OFR2 predicts that Ir1 Si2 [I4/mcm, No. 140] has a unit cell volume (Z = 4) of 171.5 Å³.
PBE gives Br1 La1 Te1 [P2$_{1}$/c, No. 14] a unit cell volume of 450.6 Å³, a number of atoms in the cell of 12 and a volume per atom of 37.55 Å³.
PBEsol predicts that As4 Hf1 Pt4 Ti2 [I$\bar{4}$2m, No. 121] has a cell volume V of 422.2 Å³ and a number of formula units Z of 2.
optB88-vdW gives Mg1 O6 Zn5 [P31m, No. 157] a conventional cell volume (12 atoms) of 145.9 Å³.
PET-OMat-S (machine-learned potential) predicts that Fe1 La1 O3 [Pm$\bar{3}$m, No. 221] has a cell volume V (5 atoms) of 61.78 Å³.
r2SCAN predicts that Ba1 Ca4 Cd1 [P4/mmm, No. 123] has a unit cell volume of 246.9 Å³ and a number of formula units Z of 1.
r2SCAN gives Ir7 N16 Pd1 [P1, No. 1] a unit cell volume (Z = 1) of 221.3 Å³.
r2SCAN predicts that FeIr [R-3m] has a unit cell volume (hexagonal axes) of 79.86 Å³ and a number of atoms in the cell of 6.
r2SCAN+rVV10 predicts that Cd13Sb10 [P-1] has a unit cell volume of 1287 Å³, a number of formula units Z of 2 and a volume per atom of 27.98 Å³.
PET-OMat-S (machine-learned potential) gives Ge1 Mn1 Rh1 Ru1 [F$\bar{4}$3m, No. 216] a unit cell volume of 220.5 Å³ and a number of formula units Z of 4.
optB86b-vdW predicts that LuScSe2 [R3m] has a cell volume V (hexagonal axes, 12 atoms) of 254.2 Å³.
r2SCAN predicts that In2Au2Ag [P-3m1] has a unit cell volume (5 atoms) of 106.1 Å³.
OFR2 gives cubic GaV$_{4}$S$_{8}$ a volume of the conventional unit cell (Z = 4) of 879.3 Å³.
HSE06 predicts that Fe1 In2 Mn1 [Fm$\bar{3}$m, No. 225] has a unit-cell volume (Z = 4) of 302.4 Å³.
MEAM (force field) gives Co4 Fe1 Ni7 [P$\bar{1}$, No. 2] a cell volume V (Z = 1) of 133.3 Å³.
r2SCAN gives C1 Dy2 O1 [I4$_{1}$/amd, No. 141] a unit cell volume (Z = 4) of 241.8 Å³.